PBEsol predicts that monoclinic TaMn₂S₄ [#12] has a conventional cell volume of 214.5 Å³ and a number of atoms in the cell of 14.
LDA predicts that Ti2Rh [I4/mmm] has a conventional cell volume (Z = 2) of 86.62 Å³.
r²SCAN gives VPd3 [P63/mmc] a volume of the conventional unit cell of 116.2 Å³ and a number of atoms in the cell of 8.
PBEsol predicts that wurtzite ZnS has a cell volume of 77.00 Å³ and a number of atoms in the cell of 4.
vdW-DF2 predicts that PtGa [Pm-3m] has a unit cell volume (2 atoms) of 34.50 Å³ and a volume per atom of 17.25 Å³.
r²SCAN gives 2H-InCuO₂ a cell volume of 109.4 Å³ and a number of formula units Z of 2.
PET-OMat-S (machine-learned potential) predicts that Hf4MoIr3 [I4/mmm] has a unit cell volume of 281.7 Å³ and a number of atoms in the cell of 16.
r2SCAN+rVV10 gives orthorhombic TaAuAg₂S₄ [#31] a cell volume (16 atoms) of 349.4 Å³.
PBEsol gives tetragonal Ni₂Co₂Pt₃FePd₂ [#107] a unit cell volume (40 atoms) of 514.6 Å³.
MS1 gives WC-type HfS a unit-cell volume (2 atoms) of 33.87 Å³.
r2SCAN-L gives HfTiRhAu3 [P4mm] a volume of the conventional unit cell (6 atoms) of 103.6 Å³.
Stillinger-Weber (force field) gives trigonal Zn₅HgS₄Se₂ [#156] a cell volume V of 260.1 Å³ and a number of atoms in the cell of 12.
r²SCAN gives hexagonal Rh [#194] a unit cell volume (4 atoms) of 55.16 Å³.
PBEsol predicts that hexagonal V₃CrC₂N₂ [#187] has a volume of the conventional unit cell of 68.80 Å³, a number of formula units Z of 1 and a volume per atom of 8.600 Å³.
rVV10 predicts that hcp Re has a conventional cell volume (2 atoms) of 30.72 Å³.
SevenNet-l3i5 (machine-learned potential) predicts that orthorhombic Zr₂LaKO₆ [#25] has a cell volume (10 atoms) of 147.7 Å³.
PBE predicts that trigonal Be₂Ni₂As [#164] has a cell volume (Z = 1) of 58.70 Å³ and a volume per atom of 11.74 Å³.
r²SCAN gives monoclinic Sn₂AgCuN₂O₂ [#6] a unit cell volume (Z = 1) of 135.9 Å³.
PBEsol gives orthorhombic NbCrSe₄ [#65] a cell volume (Z = 2) of 256.5 Å³ and a volume per atom of 21.37 Å³.
r²SCAN predicts that K2NaAuH5 [I4/mcm] has a conventional cell volume (Z = 4) of 614.5 Å³.
PBEsol predicts that epsilon-Ti₂N has a cell volume of 72.26 Å³ and a number of formula units Z of 2.
LDA predicts that AlSb [P42/mnm] has a cell volume V of 238.9 Å³ and a number of formula units Z of 4.
GFN1-xTB (tight binding) predicts that hexagonal B₂NP [#187] (remark: doubtful: it relaxed to a cell whose proportions differ from the given one's by over 8%) has a volume of the unit cell of 46.96 Å³, a number of formula units Z of 1 and a volume per atom of 11.74 Å³.
HSE06+D3(BJ) gives AsOF [P21] a volume of the unit cell of 101.9 Å³ and a number of atoms in the cell of 6.